Computed values

Ba2BiCu4O8 in Cmmm by r2SCAN+U → enthalpy of formation -1.5 eV/atom
TaWSn in P4/nmm by r²SCAN → enthalpy of formation 0.2 eV/atom
TiFeCoSi in F-43m by r²SCAN → enthalpy of formation -0.6 eV/atom
TlHClF in Ima2 by optB86b-vdW → enthalpy of formation -1.3 eV/atom
NaBa3BiO6 in R-3c by r²SCAN → enthalpy of formation -2.3 eV/atom
Mo3Co2Cu3 in P-62m by MACE-MPA-0 (machine-learned potential) → enthalpy of formation 0.2 eV/atom
Ir2TaSi in Cmcm by r²SCAN → enthalpy of formation -0.7 eV/atom
PdPbGe in P2_13 by r²SCAN → enthalpy of formation -0.1 eV/atom
LiCe3(PO4)4 in P1 by r2SCAN+U → enthalpy of formation -3.1 eV/atom
Fe3CoPtNi7 in Pmm2 by GGA-PBEsol → enthalpy of formation -0.1 eV/atom
Mg4In3Bi in Pmma by r²SCAN → enthalpy of formation -0.1 eV/atom
GaPO4 in I-4 by SCAN (remark: doubtful: it includes the strain energy of another functional's geometry) → enthalpy of formation -2.4 eV/atom [experiment: GaPO4 (trigonal, P3121): formation enthalpy = -2.441 eV/atom]
Au5AgAl in P4/mmm by r2SCAN+rVV10 (remark: doubtful: it includes the strain energy of another functional's geometry) → enthalpy of formation -0.2 eV/atom
HfFeAuSi2 in I-4m2 by DFT-LDA → enthalpy of formation -0.4 eV/atom
Hf2NbAl in P4/mmm by rev-vdW-DF2 → enthalpy of formation -0.2 eV/atom
Zr4BN3 in Pm-3m by HSE (remark: doubtful: it includes the strain energy of another functional's geometry) → enthalpy of formation -1.6 eV/atom
C26H28O2S4 in P-1 by r2SCAN+rVV10 → enthalpy of formation -0.1 eV/atom
MoV3S6Se2 in C2/m by PET-MAD-S 1.6 (machine-learned potential) → enthalpy of formation -0.8 eV/atom
C12TeF10 in P2_1 by r2SCAN+rVV10 → enthalpy of formation -0.7 eV/atom
Rb2NbBr8 in C2/m by r2SCAN+rVV10 → enthalpy of formation -1.2 eV/atom
Ir2SnGe in Pbcm, (2,2) superlattice by SOGGA (remark: doubtful: it includes the strain energy of another functional's geometry) → enthalpy of formation -0.3 eV/atom
Fe2CoNi3 in P2/m by r²SCAN → enthalpy of formation -0.1 eV/atom
BeCd2S2Se in Imm2 by vdW-DF2 → enthalpy of formation -0.8 eV/atom
CaMg3GeN4 in Cm by r²SCAN → enthalpy of formation -0.9 eV/atom
MgTiF6 in R-3 by HSE → enthalpy of formation -3.7 eV/atom
InBNP in P3m1 by LAK → enthalpy of formation -0.3 eV/atom
CaZnIn4 in Cmcm by r²SCAN → enthalpy of formation -0.3 eV/atom
C12H8MoN2O4Zn in P21/m by r2SCAN+rVV10 → enthalpy of formation -0.4 eV/atom
SnGeSTe in Cm by r²SCAN → enthalpy of formation -0.2 eV/atom
Mo2PN4 in R-3m by r2SCAN+rVV10 → enthalpy of formation -0.6 eV/atom
BaLa2Co3O9 in P-1 by r2SCAN+U → enthalpy of formation -2.3 eV/atom
NaAgPbSnCl6 in R3 by PET-OMat-S (machine-learned potential) → enthalpy of formation -1.3 eV/atom